trigonal Ga2Co6NbHfTa2 in P3m1, #156
functional: AM05
cell volume (12 atoms): 155.1 Å³

monoclinic V5Si12 in C2, #5
functional: DFT-r2SCAN
volume of the conventional unit cell: 460.0 Å³
number of atoms in the cell: 34

monoclinic PbMg2Se3 in C2/m, #12
functional: DFT (LDA)
unit cell volume: 267.9 Å³
number of formula units Z: 2

monoclinic NbLuO4 in P2/c, #13
functional: DFT-r2SCAN
unit-cell volume (12 atoms): 141.4 Å³
volume per atom: 11.78 Å³

tetragonal PdMoW2 in P4/nmm, #129
functional: DFT-PBEsol
unit-cell volume: 122.2 Å³
number of formula units Z: 2

tetragonal IrO2 in P42/mnm, #136
functional: r2SCAN+rVV10
volume of the conventional unit cell (Z = 2): 63.18 Å³

rhombohedral CaTiB2O6 in R-3, #148
functional: DFT-r2SCAN
conventional cell volume (hexagonal axes): 313.5 Å³
number of formula units Z: 3
volume per atom: 10.45 Å³

orthorhombic ordered Ga0.8Al0.2Sb in Imm2, #44
functional: DFT (LDA)
unit cell volume (20 atoms): 558.2 Å³

orthorhombic AlScP in Immm, #71
functional: r2SCAN+rVV10
cell volume V: 2796 Å³
number of atoms in the cell: 156

V2S5 in Pmmn
functional: vdW-DF-C09
unit cell volume: 324.1 Å³
number of atoms in the cell: 14

La2Pd12P7 in P-6
functional: r2SCAN+rVV10
volume of the unit cell: 333.1 Å³
number of formula units Z: 1

orthorhombic IrNiRu2Sr2As4 in C222, #21
functional: DFT (LDA)
cell volume V (20 atoms): 373.4 Å³

orthorhombic PtPd4 in Fmmm, #69
functional: DFT-r2SCAN
cell volume V (Z = 4): 299.5 Å³

cubic MoSCl in F-43m, #216
functional: HSE06+D3
volume of the unit cell: 867.4 Å³
number of atoms in the cell: 48

orthorhombic ordered Sn0.125Si0.375Ge0.5 in Amm2, #38
functional: PET-OMat-S (machine-learned potential)
unit cell volume (16 atoms): 380.6 Å³

hexagonal Cu2La2I in P-6m2, #187
functional: DFT-PBEsol
volume of the unit cell: 130.7 Å³
number of formula units Z: 1

tetragonal MnNb3 in P4/nmm, #129
functional: HSE12
remark: not the ground state; doubtful
unit cell volume (8 atoms): 142.4 Å³
volume per atom: 17.80 Å³

cubic PbSrRb2F6 in Fm-3m, #225
functional: DFT-r2SCAN
conventional cell volume: 864.4 Å³
number of formula units Z: 4
volume per atom: 21.61 Å³

delta-VN
functional: GFN1-xTB (tight binding)
unit cell volume: 66.20 Å³
number of formula units Z: 4

Cs2PtTe2 in Immm
functional: optB86b-vdW
unit cell volume: 374.0 Å³
number of formula units Z: 2

orthorhombic IrHf6N4 in Cmcm, #63
functional: DFT-r2SCAN
volume of the conventional unit cell: 603.7 Å³
number of formula units Z: 4

tetragonal ReNaO4 in I41/a, #88
functional: DFT-HSE06
conventional cell volume (Z = 4): 347.5 Å³
volume per atom: 14.48 Å³

Ba3SrTa2O9 in P63/m
functional: r2SCAN+rVV10
cell volume V: 488.7 Å³
number of formula units Z: 2
volume per atom: 16.29 Å³

Ti3F6Br4Cl2 in C2/m
functional: PBE+D3(BJ)
unit cell volume (30 atoms): 724.2 Å³